Calculated properties

compound & symmetry & system & functional & result \\
\hline
TlHoSe$_2$ & No. 166 & negative charge carriers (e⁻) & r²SCAN + spin-orbit coupling & absolute Seebeck coefficient S(T = 300 K) at doping level N = 1e+18 cm⁻³ -629 μV/K; absolute Seebeck coefficient S(T = 300 K) at doping level N = 1e+19 cm⁻³ -431 μV/K; absolute Seebeck coefficient S(T = 300 K) at doping level N = 1e+20 cm⁻³ -238 μV/K; absolute Seebeck coefficient S(T = 300 K) at doping level N = 1e+21 cm⁻³ -90 μV/K \\
LiHfRh$_4$Zn$_2$ & No. 123 & - & PET-MAD-S 1.6 (machine-learned potential) & modulus of rigidity (Hill average) 84.54 GPa; Young's modulus (Voigt–Reuss–Hill average) 217.2 GPa; c$_{11}$ 286.9 GPa; c$_{12}$ 89.25 GPa; c$_{13}$ 122.3 GPa; c$_{33}$ 269.6 GPa \\